Al2SnO4 (space group Ama2, #40) / r²SCAN / depth of the self-trapped electron's level: 2.14 eV / electron self-trapping energy: 0.61 eV